[r²SCAN+rVV10] LaAlN2 in P21/c: magnetic moment = 0.00 μB/formula unit
[r²SCAN+rVV10] Nb5Tl2Te2 in P4/mmm: magnetic moment = 0.00 μB/formula unit
[r2SCAN] TmPt2B in P6222 (remark: 4f moments left out): magnetic moment = 0.00 μB/formula unit
[HSE12] VCrCl4I2 in C2/m (remark: not the ground state): magnetic moment = 5.00 μB/formula unit
[r2SCAN] CaLuTl2 in P4/mmm: magnetic moment = 0.00 μB/formula unit
[PBEsol] NaBa2TcH6 in P-3m1: magnetic moment = 0.00 μB/formula unit
[r2SCAN] UIr2Si2 in I4/mmm: magnetic moment = 0.00 μB/formula unit
[r2SCAN] Sc5Se4 in I4/m: magnetic moment = 0.00 μB/formula unit
[r²SCAN0] Ba7Sr8VO4(O2)14 in P1 (remark: the magnetic order is undecided): magnetic moment = 1.00 μB/formula unit
[PBEsol] L12 Ni3Al: magnetic moment = 0.70 μB/formula unit
[r2SCAN] Ba8NiAu2Zn in P2/m: magnetic moment = 0.31 μB/formula unit
[r2SCAN] LiRaAl4O6N in P63mc: magnetic moment = 0.00 μB/formula unit